DFT results

Sn2CdS3 (Cmmm, no. 65) (Amm2 order) was studied in DFT (r2SCAN), where its ΔE_f equals -0.50 eV/atom.

Within DFT (r2SCAN), Ca2LaTaO6 (R-3, no. 148) is found to have a ΔE_f of -3.36 eV/atom.

Within r²SCAN+U+rVV10, Rb6MnI8 (R-3, no. 148) is found to have a ΔE_f of -1.51 eV/atom.

YNbON2 (Pmc21) was studied in DFT (r2SCAN), where its ΔE_f equals -2.10 eV/atom.

Within r²SCAN+rVV10, AgAlSiSe4 (I-4, no. 82) is found to have a ΔE_f of -0.63 eV/atom.

Na3OsCl8 (C222) was studied in r²SCAN+rVV10, where its ΔE_f equals -1.33 eV/atom.

Ti3Mo2Pt (Cmmm) was studied in OFR2 (remark: doubtful: it includes the strain energy of another functional's geometry), where its ΔE_f equals -0.46 eV/atom.

Within LAK, HfSi2C3 (Imm2, no. 44) (remark: doubtful: it includes the strain energy of another functional's geometry) is found to have a ΔE_f of -0.16 eV/atom.